Computed values

HSE06+D3 predicts that Be$_3$Te$_8$SeO$_{16}$F$_{12}$ (Pm) has a unit cell volume (Z = 1) of 568.4 Å³.